Mo2WHfS8 (C2)
functional: r2SCAN+rVV10
volume of the unit cell: 456.9 Å³
number of atoms in the cell: 24